1. Rb2CuCl7 in I4/mmm, No. 139: r²SCAN+rVV10 electron mass m* in the basal (ab) plane 0.36 m_e